Simulation summary

At the GFN1-xTB (tight binding) level, C3 Ge1 Si2 in Cm, no. 8 ((001)-plane biaxial strain: +1%) shows a volume per atom of 12.1 A^3/atom.